r²SCAN+rVV10 gives scandium selenide (ScSe3) in Cmcm, #63 an isochoric heat capacity (50 K) of 32.0 J/(mol K), an isochoric heat capacity (100 K) of 69.2 J/(mol K), an isochoric heat capacity (200 K) of 90.4 J/(mol K), an isochoric heat capacity (298 K) of 95.2 J/(mol K), an isochoric heat capacity (600 K) of 98.8 J/(mol K) and an isochoric heat capacity (1000 K) of 99.2 J/(mol K). r²SCAN+rVV10 gives sodium cadmium phosphide (Na4CdP2) in R-3m, #166 an isochoric heat capacity (50 K) of 56.7 J/(mol K), an isochoric heat capacity (100 K) of 114.1 J/(mol K), an isochoric heat capacity (200 K) of 153.3 J/(mol K), an isochoric heat capacity (298 K) of 164.5 J/(mol K), an isochoric heat capacity (600 K) of 172.2 J/(mol K) and an isochoric heat capacity (1000 K) of 173.6 J/(mol K). r²SCAN+rVV10 predicts that Ba5OS4 in I4, #79 has an isochoric heat capacity (50 K) of 100 J/(mol K), an isochoric heat capacity (100 K) of 179 J/(mol K), an isochoric heat capacity (200 K) of 227 J/(mol K), an isochoric heat capacity (298 K) of 239 J/(mol K), an isochoric heat capacity (600 K) of 247 J/(mol K) and an isochoric heat capacity (1000 K) of 248 J/(mol K). r2SCAN predicts that Ba2BiAlO6 in Fm-3m has an isochoric heat capacity (50 K) of 36 J/(mol K), an isochoric heat capacity (100 K) of 99 J/(mol K), an isochoric heat capacity (200 K) of 175 J/(mol K), an isochoric heat capacity (298 K) of 208 J/(mol K), an isochoric heat capacity (600 K) of 237 J/(mol K) and an isochoric heat capacity (1000 K) of 245 J/(mol K). r2SCAN predicts that KBe2BO3F2 in R-3c, #167 has an isochoric heat capacity (50 K) of 28.8 J/(mol K), an isochoric heat capacity (100 K) of 61.2 J/(mol K), an isochoric heat capacity (200 K) of 106.2 J/(mol K), an isochoric heat capacity (298 K) of 138.6 J/(mol K), an isochoric heat capacity (600 K) of 189.9 J/(mol K) and an isochoric heat capacity (1000 K) of 209.7 J/(mol K). r²SCAN+U gives lanthanum iron oxide (La3FeO6) in Cmc2_1, #36 an isochoric heat capacity (50 K) of 40 J/(mol K), an isochoric heat capacity (100 K) of 101 J/(mol K), an isochoric heat capacity (200 K) of 175 J/(mol K), an isochoric heat capacity (298 K) of 208 J/(mol K), an isochoric heat capacity (600 K) of 237 J/(mol K) and an isochoric heat capacity (1000 K) of 245 J/(mol K). r²SCAN+rVV10 predicts that Sr2MgSbAs in Cmc21 has an isochoric heat capacity (50 K) of 49.5 J/(mol K), an isochoric heat capacity (100 K) of 91.0 J/(mol K), an isochoric heat capacity (200 K) of 114.0 J/(mol K), an isochoric heat capacity (298 K) of 119.5 J/(mol K), an isochoric heat capacity (600 K) of 123.5 J/(mol K) and an isochoric heat capacity (1000 K) of 124.0 J/(mol K). r²SCAN+U predicts that cesium vanadium fluoride (Cs2VF4) in I4/mmm, #139 has an isochoric heat capacity (50 K) of 52.5 J/(mol K), an isochoric heat capacity (100 K) of 102.2 J/(mol K), an isochoric heat capacity (200 K) of 145.6 J/(mol K), an isochoric heat capacity (298 K) of 159.6 J/(mol K), an isochoric heat capacity (600 K) of 170.8 J/(mol K) and an isochoric heat capacity (1000 K) of 172.9 J/(mol K). r2SCAN predicts that AgAlSeS in Cc has an isochoric heat capacity (50 K) of 33.2 J/(mol K), an isochoric heat capacity (100 K) of 57.2 J/(mol K), an isochoric heat capacity (200 K) of 81.2 J/(mol K), an isochoric heat capacity (298 K) of 90.0 J/(mol K), an isochoric heat capacity (600 K) of 97.2 J/(mol K) and an isochoric heat capacity (1000 K) of 98.8 J/(mol K). r²SCAN+U gives CaV2(PO4)3 in C2 an isochoric heat capacity (50 K) of 41 J/(mol K), an isochoric heat capacity (100 K) of 115 J/(mol K), an isochoric heat capacity (200 K) of 227 J/(mol K), an isochoric heat capacity (298 K) of 295 J/(mol K), an isochoric heat capacity (600 K) of 389 J/(mol K) and an isochoric heat capacity (1000 K) of 425 J/(mol K). r2SCAN predicts that half-Heusler PdMgSb has an isochoric heat capacity (50 K) of 24.6 J/(mol K), an isochoric heat capacity (100 K) of 51.0 J/(mol K), an isochoric heat capacity (200 K) of 67.2 J/(mol K), an isochoric heat capacity (298 K) of 71.1 J/(mol K), an isochoric heat capacity (600 K) of 73.8 J/(mol K) and an isochoric heat capacity (1000 K) of 74.4 J/(mol K). r2SCAN predicts that PdGeF6 in R-3, #148 has an isochoric heat capacity (50 K) of 30.4 J/(mol K), an isochoric heat capacity (100 K) of 74.4 J/(mol K), an isochoric heat capacity (200 K) of 133.6 J/(mol K), an isochoric heat capacity (298 K) of 161.6 J/(mol K), an isochoric heat capacity (600 K) of 188.0 J/(mol K) and an isochoric heat capacity (1000 K) of 195.2 J/(mol K). r2SCAN gives MgH2Se2O6 in P2_1/c, #14 an isochoric heat capacity (50 K) of 35 J/(mol K), an isochoric heat capacity (100 K) of 79 J/(mol K), an isochoric heat capacity (200 K) of 140 J/(mol K), an isochoric heat capacity (298 K) of 176 J/(mol K), an isochoric heat capacity (600 K) of 227 J/(mol K) and an isochoric heat capacity (1000 K) of 250 J/(mol K). r²SCAN+rVV10 predicts that strontium calcium telluride (Sr3Ca5Te8) in R-3m, #166 has an isochoric heat capacity (50 K) of 186 J/(mol K), an isochoric heat capacity (100 K) of 315 J/(mol K), an isochoric heat capacity (200 K) of 374 J/(mol K), an isochoric heat capacity (298 K) of 387 J/(mol K), an isochoric heat capacity (600 K) of 397 J/(mol K) and an isochoric heat capacity (1000 K) of 398 J/(mol K). r2SCAN gives InZr2C MAX phase an isochoric heat capacity (50 K) of 22.0 J/(mol K), an isochoric heat capacity (100 K) of 49.2 J/(mol K), an isochoric heat capacity (200 K) of 74.4 J/(mol K), an isochoric heat capacity (298 K) of 85.2 J/(mol K), an isochoric heat capacity (600 K) of 95.6 J/(mol K) and an isochoric heat capacity (1000 K) of 98.0 J/(mol K). r²SCAN+rVV10 gives cesium selenide (Cs2Se) in Pnma, #62 an isochoric heat capacity (50 K) of 55.2 J/(mol K), an isochoric heat capacity (100 K) of 68.7 J/(mol K), an isochoric heat capacity (200 K) of 73.2 J/(mol K), an isochoric heat capacity (298 K) of 74.1 J/(mol K), an isochoric heat capacity (600 K) of 74.7 J/(mol K) and an isochoric heat capacity (1000 K) of 74.7 J/(mol K). Experimentally, Cs2Se (phase not stated) has a heat capacity of 76 J/(mol K) (298.15 K). r2SCAN predicts that beta-Rb2C2O4 has an isochoric heat capacity (50 K) of 55.2 J/(mol K), an isochoric heat capacity (100 K) of 91.2 J/(mol K), an isochoric heat capacity (200 K) of 120.0 J/(mol K), an isochoric heat capacity (298 K) of 136.8 J/(mol K), an isochoric heat capacity (600 K) of 168.0 J/(mol K) and an isochoric heat capacity (1000 K) of 184.8 J/(mol K). r²SCAN+U predicts that barium manganese iridium oxide (Ba3Mn2IrO9) in R-3m, #166 has an isochoric heat capacity (50 K) of 63 J/(mol K), an isochoric heat capacity (100 K) of 138 J/(mol K), an isochoric heat capacity (200 K) of 248 J/(mol K), an isochoric heat capacity (298 K) of 302 J/(mol K), an isochoric heat capacity (600 K) of 352 J/(mol K) and an isochoric heat capacity (1000 K) of 366 J/(mol K). r2SCAN predicts that CsC4O2N2H3S in C2/m has an isochoric heat capacity (50 K) of 52 J/(mol K), an isochoric heat capacity (100 K) of 83 J/(mol K), an isochoric heat capacity (200 K) of 121 J/(mol K), an isochoric heat capacity (298 K) of 155 J/(mol K), an isochoric heat capacity (600 K) of 228 J/(mol K) and an isochoric heat capacity (1000 K) of 272 J/(mol K). r2SCAN predicts that sodium silver sulfide (NaAg3S2) in Fd-3m, #227 has an isochoric heat capacity (50 K) of 70.8 J/(mol K), an isochoric heat capacity (100 K) of 108.6 J/(mol K), an isochoric heat capacity (200 K) of 135.6 J/(mol K), an isochoric heat capacity (298 K) of 142.8 J/(mol K), an isochoric heat capacity (600 K) of 147.6 J/(mol K) and an isochoric heat capacity (1000 K) of 148.8 J/(mol K). r²SCAN+U predicts that Fe3BO6 in Pnma has an isochoric heat capacity (50 K) of 13 J/(mol K), an isochoric heat capacity (100 K) of 55 J/(mol K), an isochoric heat capacity (200 K) of 127 J/(mol K), an isochoric heat capacity (298 K) of 171 J/(mol K), an isochoric heat capacity (600 K) of 223 J/(mol K) and an isochoric heat capacity (1000 K) of 239 J/(mol K). r²SCAN+rVV10 predicts that In2SbAs in I-42d, #122 has an isochoric heat capacity (50 K) of 41.6 J/(mol K), an isochoric heat capacity (100 K) of 72.4 J/(mol K), an isochoric heat capacity (200 K) of 91.2 J/(mol K), an isochoric heat capacity (298 K) of 95.6 J/(mol K), an isochoric heat capacity (600 K) of 98.8 J/(mol K) and an isochoric heat capacity (1000 K) of 99.6 J/(mol K). r2SCAN predicts that GaLa2SbO7 in Imma, #74 has an isochoric heat capacity (50 K) of 34 J/(mol K), an isochoric heat capacity (100 K) of 92 J/(mol K), an isochoric heat capacity (200 K) of 176 J/(mol K), an isochoric heat capacity (298 K) of 218 J/(mol K), an isochoric heat capacity (600 K) of 257 J/(mol K) and an isochoric heat capacity (1000 K) of 268 J/(mol K). r2SCAN predicts that Nd2O2Se in P-3m1, #164 has an isochoric heat capacity (50 K) of 27.0 J/(mol K), an isochoric heat capacity (100 K) of 61.5 J/(mol K), an isochoric heat capacity (200 K) of 96.0 J/(mol K), an isochoric heat capacity (298 K) of 109.5 J/(mol K), an isochoric heat capacity (600 K) of 120.5 J/(mol K) and an isochoric heat capacity (1000 K) of 123.0 J/(mol K).